bcc W(110) on monoclinic GaTe(20$\bar{1}$); r2SCAN+rVV10 with HSE06 band edges (remark: this method failed a lab check: a barrier's change between two metals on one substrate); Schottky barrier height for electrons: 1.13 eV; Schottky barrier height for holes: 0.52 eV
β′-NbRu(101) on tetragonal Cu$_2$HgSiTe$_4$(001); r2SCAN+rVV10 with HSE06 band edges (remark: this method failed a lab check: a barrier's change between two metals on one substrate); Schottky barrier height for electrons: 0.46 eV; Schottky barrier height for holes: 0.23 eV
P63/mmc Ti(0001) on P-3m1 Ba3MgNb2O9(0001); r2SCAN+rVV10 with HSE06 band edges (remark: this method failed a lab check: a barrier's change between two metals on one substrate); Schottky barrier height for electrons: 0.283 eV; Schottky barrier height for holes: 3.98 eV
SrVO3 on GaSb(001); r2SCAN with HSE06 band edges (remark: this method failed its lab check); Schottky barrier height for electrons: 0.46 eV; Schottky barrier height for holes: 0.07 eV
B2 TiRe(110) on orthorhombic Ca$_2$Ge(100); r2SCAN+rVV10 with HSE06 band edges (remark: this method failed a lab check: a barrier's change between two metals on one substrate); Schottky barrier height for electrons: 0.20 eV; Schottky barrier height for holes: 0.50 eV